Calculated properties

According to hybrid DFT (HSE06), Ba$_2$InNbO$_6$ [P4/mmm, tetragonal] has a theoretical bandgap energy of 1.3 eV.